DFT results

Compound & Symmetry & Theory & E_f [eV per atom] \\
\hline
Sn₄Sb₃ & Cmmm & r2SCAN+rVV10 & 0.03 \\
ScPd6In & Fm-3m & DFT (r2SCAN) & -0.67 \\